Simulation summary

ErGeLi (#189) / r2SCAN meta-GGA / Li phonon band center: 365 cm⁻¹ / Er phonon band center: 97 cm⁻¹ / Ge phonon band center: 150 cm⁻¹
Cu$_2$GaMnS$_4$ (#121) / r2SCAN meta-GGA / Cu phonon band center: 130 cm⁻¹ / Mn phonon band center: 174 cm⁻¹ / Ga phonon band center: 174 cm⁻¹ / S phonon band center: 267 cm⁻¹
AgSe2O5 (C2/c) / r2SCAN+rVV10 / Ag phonon band center: 136 cm⁻¹ / Se phonon band center: 246 cm⁻¹ / O phonon band center: 417 cm⁻¹
GaMn$_5$Se$_8$ (#216) / r2SCAN meta-GGA / Mn phonon band center: 166 cm⁻¹ / Ga phonon band center: 152 cm⁻¹ / Se phonon band center: 131 cm⁻¹
Cr$_2$MgTe$_4$ (#227) / r2SCAN+rVV10 / average phonon frequency: 155 cm⁻¹ / first-moment Debye temperature: 297 K / width of the largest phonon bandgap: 47 cm⁻¹ / zero-point energy: 28.8 meV per atom / gravimetric heat capacity at constant volume (298 K): 0.259 J g⁻¹ K⁻¹
FeMg$_3$O$_4$ (#11) / r2SCAN+U / Mg phonon band center: 345 cm⁻¹ / Fe phonon band center: 208 cm⁻¹ / O phonon band center: 428 cm⁻¹
CdZnSe2 (P3m1) / r2SCAN+rVV10 / Cd phonon band center: 105 cm⁻¹ / Zn phonon band center: 136 cm⁻¹ / Se phonon band center: 154 cm⁻¹
CdSnYb (#189) / r2SCAN meta-GGA / Yb phonon band center: 73 cm⁻¹ / Cd phonon band center: 88 cm⁻¹ / Sn phonon band center: 111 cm⁻¹
La$_2$N$_6$SrTa$_2$ (#139) / r2SCAN meta-GGA / Sr phonon band center: 139 cm⁻¹ / La phonon band center: 128 cm⁻¹ / Ta phonon band center: 174 cm⁻¹ / N phonon band center: 442 cm⁻¹
aluminum thiophosphate (#112) / r2SCAN+rVV10 / Al phonon band center: 324 cm⁻¹ / P phonon band center: 409 cm⁻¹ / S phonon band center: 253 cm⁻¹
AsBa$_2$GaO (#11) / r2SCAN+rVV10 / Ba phonon band center: 88 cm⁻¹ / Ga phonon band center: 147 cm⁻¹ / As phonon band center: 116 cm⁻¹ / O phonon band center: 325 cm⁻¹
Cu$_4$HfS$_4$ (#121) / r2SCAN meta-GGA / Cu phonon band center: 111 cm⁻¹ / Hf phonon band center: 149 cm⁻¹ / S phonon band center: 259 cm⁻¹
O$_6$Sc$_3$Y (#206) / r2SCAN meta-GGA / Y phonon band center: 200 cm⁻¹ / Sc phonon band center: 285 cm⁻¹ / O phonon band center: 422 cm⁻¹
CdF$_6$Pd (#148) / r2SCAN meta-GGA / Cd phonon band center: 127 cm⁻¹ / Pd phonon band center: 279 cm⁻¹ / F phonon band center: 315 cm⁻¹
C$_6$N$_6$O$_3$ (#176) / r2SCAN+rVV10 / C phonon band center: 878 cm⁻¹ / O phonon band center: 488 cm⁻¹ / N phonon band center: 658 cm⁻¹
Mg3Ni2Ga (Fd-3m) / r2SCAN meta-GGA / Mg phonon band center: 228 cm⁻¹ / Ni phonon band center: 167 cm⁻¹ / Ga phonon band center: 168 cm⁻¹